{"formula": "Pu2O5", "sg": "C2/c", "xc": "r2SCAN", "volume of the conventional unit cell (28 atoms) [Å³]": 447.7}
{"formula": "BaSnSb2", "sg": "P4/nmm, No. 129", "xc": "r2SCAN", "cell volume [Å³]": 286.6, "number of atoms in the cell": 8, "volume per atom [Å³]": 35.83}
{"formula": "CuSnI3", "sg": "R-3, No. 148", "xc": "HSE06+D3", "unit cell volume (hexagonal axes) [Å³]": 1025, "number of atoms in the cell": 30}
{"formula": "ReSn2S2Se4", "sg": "P3m1", "xc": "r2SCAN+rVV10", "volume of the conventional unit cell [Å³]": 211.4, "number of formula units Z": 1, "volume per atom [Å³]": 23.49}